Task: estimate the DFT-r2SCAN result for La2Co3 in Cmce.
Answer: shear elastic modulus 15 GPa and Young's modulus 41 GPa

Q: What does DFT-r2SCAN give for NaBaPdH3 in P63/mmc, no. 194?
A: The energy above the convex hull is 0.0 meV per atom, the E_coh is 2.88 eV/atom and the ρ_calc is 4.64 g/cc.